First-principles data

r²SCAN+U+rVV10 on a learned potential's paths run on CdCl2-type NiCl2 [R-3m], nickel diffusion via vacancies, ion charge: 2, path: the easiest that leads in all three directions finished: Em (3D) = 1.68 eV
r²SCAN with spin–orbit coupling run on ErAgS2 [I41md], electrons finished: Seebeck coefficient (1e+18 cm⁻³ doping, 900 K) = -506 μV K⁻¹, Seebeck coefficient (1e+19 cm⁻³ doping, 900 K) = -315 μV K⁻¹, Seebeck coefficient (1e+20 cm⁻³ doping, 900 K) = -167 μV K⁻¹, Seebeck coefficient (1e+21 cm⁻³ doping, 900 K) = -129 μV K⁻¹
PBEsol run on triclinic K2B4O7 [P-1] finished: E_f = -2.46 eV per atom; vs measured: K2B4O7 (phase not stated): formation enthalpy -796.9 kcal/mol (polycrystal, 298 K, solution calorimetry)
r²SCAN+rVV10 run on orthorhombic NbCo3 [Fmmm] finished: average volume per atom = 12.1 A^3/atom
r²SCAN+rVV10 run on orthorhombic Cl3F [Cmc21] finished: density of states effective mass for electrons = 5.5 m₀, effective density of states in the conduction band at 300 K = 3.2e+20 cm^-3, gap to the next-higher conduction band = 0.00 eV, effective mass (holes) = 3.5 m₀, valence band DOS mass = 3.7 m₀, effective density of states in the valence band at 300 K = 1.8e+20 cm^-3
r2SCAN run on trigonal K2BaO2 [P-3m1] finished: average volume per atom = 21.2 A^3/atom
r²SCAN with spin–orbit coupling run on tetragonal SrZnAsF [P4/nmm], n-type carriers (remark: The undoped crystal's own electrons and holes change the coefficient by 10 μV/K or more up to 10¹⁸ per cm³ at 900 K, and the second set's often at heavier doping and lower temperature too. Those values hang on the gap, and on giving electrons and holes the same relaxation time. r2SCAN usually makes a gap too narrow. HSE06 gives these bands a gap of 1.42 eV) finished: Seebeck coefficient (1e+18 cm⁻³ doping, 900 K) = -496 μV K⁻¹, Seebeck coefficient (1e+19 cm⁻³ doping, 900 K) = -319 μV K⁻¹, Seebeck coefficient (1e+20 cm⁻³ doping, 900 K) = -135 μV K⁻¹
r2SCAN run on LiAgIn2S4 [I-4] finished: elastic stiffness constant C16 = 0.5 GPa